{"compound": "Li2CuAs", "space_group": "P63/mmc", "system": "holes", "method": "HSE06 + SOC", "Seebeck coefficient α for a doping density of 1e+18/cm³ at 600 K [uV/K]": 42, "Seebeck coefficient α for a doping density of 1e+19/cm³ at 600 K [uV/K]": 43, "Seebeck coefficient α for a doping density of 1e+20/cm³ at 600 K [uV/K]": 51, "Seebeck coefficient α for a doping density of 1e+21/cm³ at 600 K [uV/K]": 45}
{"compound": "lonsdaleite Si", "system": "electrons in the conduction band", "method": "r²SCAN + SOC", "remark": "The undoped crystal's own electrons and holes change the coefficient by 10 μV/K or more up to 10¹⁸ per cm³ at 600 K and up to 10¹⁹ at 900 K, and the second set's often at heavier doping and lower temperature too. Those values hang on the gap, and on giving electrons and holes the same relaxation time. r2SCAN usually makes a gap too narrow. HSE06 gives these bands a gap of 0.95 eV", "Seebeck coefficient α for a doping density of 1e+18/cm³ at 600 K [uV/K]": -583, "Seebeck coefficient α for a doping density of 1e+19/cm³ at 600 K [uV/K]": -411, "Seebeck coefficient α for a doping density of 1e+20/cm³ at 600 K [uV/K]": -225, "Seebeck coefficient α for a doping density of 1e+21/cm³ at 600 K [uV/K]": -97}
{"compound": "pilsenite (Bi4Te3)", "system": "electrons in the conduction band", "method": "r²SCAN + SOC", "remark": "The undoped crystal's own electrons and holes change the coefficient by 10 μV/K or more up to 10¹⁹ per cm³ at 300 K, up to 10²⁰ at 600 K and up to 10²⁰ at 900 K, and the second set's often at heavier doping and lower temperature too. Those values hang on the overlap, and on giving electrons and holes the same relaxation time. r2SCAN can close a real gap", "Seebeck coefficient α for a doping density of 1e+18/cm³ at 600 K [uV/K]": -75, "Seebeck coefficient α for a doping density of 1e+19/cm³ at 600 K [uV/K]": -87, "Seebeck coefficient α for a doping density of 1e+20/cm³ at 600 K [uV/K]": -135, "Seebeck coefficient α for a doping density of 1e+21/cm³ at 600 K [uV/K]": -68}
{"compound": "BeZnSn2As4", "space_group": "I-42m", "system": "electrons", "method": "HSE06 + SOC", "Seebeck coefficient α for a doping density of 1e+18/cm³ at 600 K [uV/K]": -410, "Seebeck coefficient α for a doping density of 1e+19/cm³ at 600 K [uV/K]": -223, "Seebeck coefficient α for a doping density of 1e+20/cm³ at 600 K [uV/K]": -94}
{"compound": "Rb3As", "space_group": "P6_3/mmc", "system": "p-type transport", "method": "HSE06 + SOC", "Seebeck coefficient α for a doping density of 1e+18/cm³ at 600 K [uV/K]": -259, "Seebeck coefficient α for a doping density of 1e+19/cm³ at 600 K [uV/K]": 134, "Seebeck coefficient α for a doping density of 1e+20/cm³ at 600 K [uV/K]": 375, "Seebeck coefficient α for a doping density of 1e+21/cm³ at 600 K [uV/K]": 188}
{"compound": "C6H12MgO14P2", "space_group": "P-1", "system": "electrons in the conduction band", "method": "HSE06 + SOC", "Seebeck coefficient α for a doping density of 1e+18/cm³ at 600 K [uV/K]": -719, "Seebeck coefficient α for a doping density of 1e+19/cm³ at 600 K [uV/K]": -520, "Seebeck coefficient α for a doping density of 1e+20/cm³ at 600 K [uV/K]": -321, "Seebeck coefficient α for a doping density of 1e+21/cm³ at 600 K [uV/K]": -117}
{"compound": "TlAlSiO4", "space_group": "Pnma", "system": "electrons in the conduction band", "method": "HSE06 + SOC", "Seebeck coefficient α for a doping density of 1e+18/cm³ at 600 K [uV/K]": -507, "Seebeck coefficient α for a doping density of 1e+19/cm³ at 600 K [uV/K]": -311, "Seebeck coefficient α for a doping density of 1e+20/cm³ at 600 K [uV/K]": -134}
{"compound": "BaSr(CO3)2", "space_group": "C2/c", "system": "electrons in the conduction band", "method": "r²SCAN + SOC", "Seebeck coefficient α for a doping density of 1e+18/cm³ at 600 K [uV/K]": -666, "Seebeck coefficient α for a doping density of 1e+19/cm³ at 600 K [uV/K]": -468, "Seebeck coefficient α for a doping density of 1e+20/cm³ at 600 K [uV/K]": -273, "Seebeck coefficient α for a doping density of 1e+21/cm³ at 600 K [uV/K]": -97}